Calculated properties

Task: estimate the PBEsol result for H in an interstitial position in Ta4AlC3 MAX phase.
Answer: binding energy (BE) of one additional H atom -0.47 eV, lattice volume expansion due to a single hydrogen interstitial 0.8 Å^3 and total magnetic moment of the cell with one extra H atom relative to the pristine cell 0.00 μB